Calculated properties

Formula, Symmetry, Functional, Result, measured
Zr4Co3Rh, Pm, r2SCAN, G 44.1 GPa; Young's modulus (Y) 119 GPa; Poisson's ratio 0.35; mass density 8.00 g/cm3; hydrostatic bulk modulus 129 GPa; Ranganathan–Ostoja-Starzewski anisotropy index 0.73, -
Sr2Pt2Au, "Immm, No. 71", r2SCAN, G 29.7 GPa; Young's modulus (Y) 79.6 GPa; Poisson's ratio 0.34; mass density 10.6 g/cm3; hydrostatic bulk modulus 80.9 GPa; Ranganathan–Ostoja-Starzewski anisotropy index 0.69, -
Ba2Au3Al, "Pmm2, No. 25", r2SCAN, G 16.6 GPa; Young's modulus (Y) 44.8 GPa; Poisson's ratio 0.35; mass density 8.68 g/cm3; hydrostatic bulk modulus 45.9 GPa; Ranganathan–Ostoja-Starzewski anisotropy index 0.34, -
Y4Si2C, "C2/m, No. 12", r2SCAN, G 47.2 GPa; Young's modulus (Y) 118 GPa; Poisson's ratio 0.25; mass density 4.58 g/cm3; hydrostatic bulk modulus 76.1 GPa; Ranganathan–Ostoja-Starzewski anisotropy index 2.6, -
ZrZn4, "Fm-3m, No. 225", r2SCAN, G 58.5 GPa; Young's modulus (Y) 147 GPa; Poisson's ratio 0.26; mass density 7.54 g/cm3; hydrostatic bulk modulus 101 GPa; Ranganathan–Ostoja-Starzewski anisotropy index 0.89, -
Zr3Pd4Sb4, "Pm, No. 6", r2SCAN, G 42.1 GPa; Young's modulus (Y) 112 GPa; Poisson's ratio 0.33; mass density 8.52 g/cm3; hydrostatic bulk modulus 112 GPa; Ranganathan–Ostoja-Starzewski anisotropy index 0.27, -
V2MnIr3, "Cmmm, No. 65", r2SCAN, G 136 GPa; Young's modulus (Y) 345 GPa; Poisson's ratio 0.27; mass density 14.8 g/cm3; hydrostatic bulk modulus 251 GPa; Ranganathan–Ostoja-Starzewski anisotropy index 0.71, -
Y3CoIn3Ge2, "P-62m, No. 189", r2SCAN, G 57.8 GPa; Young's modulus (Y) 140 GPa; Poisson's ratio 0.21; mass density 6.99 g/cm3; hydrostatic bulk modulus 81.4 GPa; Ranganathan–Ostoja-Starzewski anisotropy index 0.17, -
D019 Zr3Al, -, r2SCAN, G 49 GPa; Young's modulus (Y) 126 GPa, "Zr3Al (L1_2, Pm-3m): Young's modulus 135 GPa"
Cs2HfMo3O12, "R32, No. 155", r2SCAN+U, G 43.7 GPa; Young's modulus (Y) 110 GPa, -
ScZr2Te4, "C2/m, No. 12", r2SCAN, G 34 GPa; Young's modulus (Y) 84 GPa, -
PtSnGe, "F-43m, No. 216", r2SCAN, G 19.2 GPa; Young's modulus (Y) 54.7 GPa; Poisson's ratio 0.42; mass density 10.4 g/cm3; hydrostatic bulk modulus 116 GPa; Ranganathan–Ostoja-Starzewski anisotropy index 0.12, -
La2NiZn, "Amm2, No. 38", r2SCAN, G 8 GPa; Young's modulus (Y) 24 GPa, -
SrHg2Sn2, "C2/m, No. 12", r2SCAN, G 21.1 GPa; Young's modulus (Y) 54.5 GPa; Poisson's ratio 0.29; mass density 8.51 g/cm3; hydrostatic bulk modulus 42.2 GPa; Ranganathan–Ostoja-Starzewski anisotropy index 0.30, -
BaCa2MgAu4, R-3m, r2SCAN, G 7.9 GPa; Young's modulus (Y) 22.2 GPa; Poisson's ratio 0.40; mass density 8.37 g/cm3; hydrostatic bulk modulus 36.9 GPa; Ranganathan–Ostoja-Starzewski anisotropy index 3.2, -
ZrPtCuAl, F-43m, r2SCAN, G 30.2 GPa; Young's modulus (Y) 85.4 GPa; Poisson's ratio 0.41; mass density 9.84 g/cm3; hydrostatic bulk modulus 167 GPa; Ranganathan–Ostoja-Starzewski anisotropy index 0.42, -
double perovskite Ca2InTaO6, -, r2SCAN, G 85 GPa; Young's modulus (Y) 217 GPa, -
Ba2EuReO6, Fm-3m, r2SCAN, G 57 GPa, -
SrAg2SiSe4, "I222, No. 23", r2SCAN+rVV10, G 17.1 GPa; Young's modulus (Y) 45.7 GPa; Poisson's ratio 0.34; mass density 5.47 g/cm3; hydrostatic bulk modulus 43.6 GPa; Ranganathan–Ostoja-Starzewski anisotropy index 0.56, -
La3PdSi3, "Imm2, No. 44", r2SCAN, G 31.4 GPa; Young's modulus (Y) 82.3 GPa; Poisson's ratio 0.31; mass density 5.88 g/cm3; hydrostatic bulk modulus 72.6 GPa; Ranganathan–Ostoja-Starzewski anisotropy index 0.31, -
Y2Au6Al, "P-3m1, No. 164", r2SCAN, G 17.6 GPa; Young's modulus (Y) 50.3 GPa; Poisson's ratio 0.43; mass density 12.8 g/cm3; hydrostatic bulk modulus 112 GPa; Ranganathan–Ostoja-Starzewski anisotropy index 3.3, -
Ca2AuAl7, "P4mm, No. 99", r2SCAN, G 44.6 GPa; Young's modulus (Y) 111 GPa; Poisson's ratio 0.24; mass density 3.78 g/cm3; hydrostatic bulk modulus 70.6 GPa; Ranganathan–Ostoja-Starzewski anisotropy index 0.21, -
Li2NbN2F, P-3m1, r2SCAN, G 83 GPa; Young's modulus (Y) 203 GPa, -
CaRh2Ga9, "P6/mmm, No. 191", r2SCAN, G 40.2 GPa; Young's modulus (Y) 104 GPa; Poisson's ratio 0.29; mass density 6.71 g/cm3; hydrostatic bulk modulus 80.0 GPa; Ranganathan–Ostoja-Starzewski anisotropy index 0.27, -
Mg3AuGa3Ge2, "P-62m, No. 189", r2SCAN, G 29.7 GPa; Young's modulus (Y) 78.6 GPa; Poisson's ratio 0.32; mass density 6.32 g/cm3; hydrostatic bulk modulus 73.4 GPa; Ranganathan–Ostoja-Starzewski anisotropy index 0.65, -
MoNi4Pt3, "I4/mmm, No. 139", r2SCAN, G 93.3 GPa; Young's modulus (Y) 248 GPa; Poisson's ratio 0.33; mass density 14.7 g/cm3; hydrostatic bulk modulus 241 GPa; Ranganathan–Ostoja-Starzewski anisotropy index 0.86, -
SnNb5Se8, C2/m, r2SCAN, G 33.5 GPa; Young's modulus (Y) 86.9 GPa; Poisson's ratio 0.30; mass density 6.87 g/cm3; hydrostatic bulk modulus 70.6 GPa; Ranganathan–Ostoja-Starzewski anisotropy index 1.1, -
LiCr2Mo3O12, "P21/c, No. 14", r2SCAN+U, G 33 GPa; Young's modulus (Y) 76 GPa, -
SmCdGa, P-62m, r2SCAN, G 49.5 GPa; Young's modulus (Y) 121 GPa; Poisson's ratio 0.22; mass density 8.04 g/cm3; hydrostatic bulk modulus 71.7 GPa; Ranganathan–Ostoja-Starzewski anisotropy index 0.21, -
Nb8Pd, I4/mmm, r2SCAN, G 50.8 GPa; Young's modulus (Y) 139 GPa; Poisson's ratio 0.37; mass density 8.88 g/cm3; hydrostatic bulk modulus 184 GPa; Ranganathan–Ostoja-Starzewski anisotropy index 0.09, -
Sr2Au2In, "C2/c, No. 15", r2SCAN, G 17.5 GPa; Young's modulus (Y) 46.6 GPa; Poisson's ratio 0.34; mass density 8.23 g/cm3; hydrostatic bulk modulus 45.9 GPa; Ranganathan–Ostoja-Starzewski anisotropy index 0.45, -
Co2FeSi, "P4/mmm, No. 123", r2SCAN, G 102 GPa; Young's modulus (Y) 263 GPa; Poisson's ratio 0.29; mass density 7.62 g/cm3; hydrostatic bulk modulus 208 GPa; Ranganathan–Ostoja-Starzewski anisotropy index 0.82, -